First-principles data

formula; space group; method; chroma; lightness index L*; a*; CIELAB b*; plasma energy (minimum over polarisation directions) [eV]; middle principal plasma frequency normalised by the highest
Ba5Rh6O18; Im-3; r2SCAN meta-GGA; 5; 49; -2; -4; 0.30; 0.40